With r²SCAN, we obtain for TiAgPt2 [P-6m2] a unit-cell volume of 63.52 Å³ and a number of atoms in the cell of 4.